First-principles data

Within r2SCAN, the sodium lithium antimonide NaLi₂Sb [Fm-3m] is found to have a magnetic moment of 0.00 μB per formula unit.
CoPtNi [Imm2] was studied in PBE, where its total spin moment equals 2.92 μB/formula unit.
Within r2SCAN, BeSiSb₂ [P-4m2] is found to have a net magnetic moment of 0.00 μB/formula unit.
Within r2SCAN, the zinc tin phosphide Zn₁₆SnP₁₂ [C2/c] is found to have a net magnetic moment of 0.00 μB per formula unit.
hexagonal Mn₃Sn [P6₃/mmc] was studied in HSE06 (remark: other calculations of this phase find no net moment), where its total magnetic moment equals 12.64 μB/formula unit.
Within r2SCAN, La2YCu2O4Se2 [I4/mmm] is found to have a magnetic moment of 0.00 μB per formula unit.
Within r2SCAN, Pd₅GaPb intermetallic [P4/mmm] is found to have a net magnetic moment of 0.00 μB/formula unit.
Within HSE06, andalusite (Al₂SiO₅) is found to have a net moment of 0.00 μB per formula unit.
Bi4CdSe7 [P-3m1] was studied in optB86b-vdW, where its magnetic moment equals 0.00 μB/formula unit.
Within BEEF-vdW, La₂Pd intermetallic [C2/m] is found to have a total magnetic moment of 0.00 μB per formula unit.
Within revPBE, RuNi₆Al intermetallic [P4/mmm] (remark: another spin order may be lower) is found to have a net magnetic moment of 3.88 μB/formula unit.
Within HSE06+D3, the palladium platinum sulfide PdPt₂S₆ [P-31m] is found to have a total magnetic moment per formula unit of 0.00 μB.
AuSbO4 [Cmmm] was studied in r²SCAN+rVV10, where its total spin moment equals 0.00 μB per formula unit.
VFe intermetallic [Pm-3m] was studied in revPBE, where its net moment equals 0.81 μB per formula unit.
the manganese nickel titanium oxide MnNiTi₂O₆ [R3] was studied in r2SCAN, where its total magnetic moment equals 0.00 μB per formula unit.
Within r²SCAN+rVV10, the tin niobium oxide Sn₂Nb₂O₅ [P-1] is found to have a net magnetic moment of 0.00 μB/formula unit.
TiCCl₅F₃ [P-1] was studied in r²SCAN+rVV10, where its net moment equals 0.00 μB per formula unit.
Within r²SCAN+rVV10, CsSCN [Pnma] is found to have a magnetic moment of 0.00 μB per formula unit.
Within PBEsol, the scandium zirconium niobium carbide ScZr₈Nb₇C₁₆ [P-1] is found to have a total magnetic moment of 0.00 μB/formula unit.
Within r2SCAN, Ni₆Cd₂CN [P4/mmm] is found to have a net magnetic moment of 0.00 μB/formula unit.
Within OFR2, MnCoIrSn [Pmmm] (remark: another spin order may be lower) is found to have a total spin moment of 4.84 μB per formula unit.
the lanthanum gallium germanide La₂Ga₂Ge₃ [C2/m] was studied in r2SCAN, where its net moment equals 0.00 μB/formula unit.
SrZnIn2Sn [I4mm] was studied in r²SCAN+rVV10, where its net magnetic moment equals 0.00 μB per formula unit.
the strontium iron fluoride SrFeF₆ [R-3] was studied in r²SCAN+rVV10 (remark: another spin order may be lower), where its net moment per formula unit equals 4.0 μB.
Within r2SCAN, the calcium zinc oxide Ca₅ZnO₆ [C2/m] is found to have a total magnetic moment per formula unit of 0.00 μB.
Within r²SCAN+rVV10, the zinc aluminum tin phosphide ZnAl₂SnP₄ [I-4] is found to have a total spin moment of 0.00 μB per formula unit.
Nd2PdPb [Amm2] was studied in r2SCAN (remark: 4f moments left out; the magnetic order is undecided), where its net moment per formula unit equals 0.27 μB.
Within r2SCAN, the aluminum hafnium nitride AlHf₃N₅ [Cmcm] is found to have a magnetic moment of 0.00 μB/formula unit.
Within HSE06, the potassium lanthanum chromium oxide KLaCrO₃ [Imm2] (remark: not the ground state) is found to have a magnetic moment of 4.00 μB/formula unit.
Within HSE06, the ruthenium niobium chromium nitride RuNb₃CrN₅ [Imm2] (remark: another spin order may be lower) is found to have a magnetic moment per formula unit of 3.17 μB.
TiNb2SbTe6 [Fmm2] was studied in r2SCAN, where its total magnetic moment per formula unit equals 0.00 μB.
Sr2PdH6 [Fmmm] was studied in r2SCAN, where its magnetic moment per formula unit equals 0.00 μB.